DFT results

| Compound | Symmetry | Method | Result |
|---|---|---|---|
| Sc4Mg3Ag3 | Cmmm | DFT (r2SCAN) | volume of the conventional unit cell (20 atoms) 416.8 Å³ |
| Ga2Al2B2As5P | C2 | DFT (r2SCAN) | volume of the conventional unit cell (Z = 2) 460.4 Å³ |